First-principles data

## B<sub>2</sub>Fe<sub>5</sub>Hf<sub>3</sub> (#127)
PBE results
remark: another spin order may be lower
total spin moment: 1.3 μB/formula unit

## Tb2Mo3Si4 (P21/c)
PBEsol results
remark: other calculations of this phase find no net moment
total spin moment: 11.79 μB/formula unit

## CrGaNbVO8 (Cm)
TPSS results
remark: another spin order may be lower
total spin moment: 3.0 μB/formula unit

## CoFe (#65)
optB86b-vdW results
total spin moment: 4.27 μB/formula unit